crystal; space group; case; theory; result
Mg4P6N12Se; I-43m; -; r2SCAN; "shear modulus 76.7 GPa; Young's modulus 197 GPa; Poisson ratio 0.28; density 3.04 g/cm³; hydrostatic bulk modulus 152 GPa; universal anisotropy index 0.30"
BaCdOS; P63mc; -; r2SCAN; volume 23.9 Å³/atom
P4_12_12 SiO2(100) on top of P6_3mc CdSe(11-20); -; -; r²SCAN+rVV10 with HSE06 band edges; "valence offset (film less substrate) -3.30 eV; conduction offset (film less substrate) 2.80 eV"
TlSn2Cl5; I4/mcm; -; HSE06; calculated band gap 3.75 eV
ordered Si0.5Sn0.5; P6_3mc; biaxially strained by +2% in the (0001) plane; PET-OMAD-S (machine-learned potential); volume 27.7 Å³/atom
PbSi4; Imm2; on the lattice of SnSi4; sX-LDA; calculated band gap 0.00 eV
ZrOs contact to diamond(100); -; -; r2SCAN; interface energy 3.17 J/m²
Tl2Hg(SeO3)2; R-3m; -; r2SCAN; volume 17.4 Å³/atom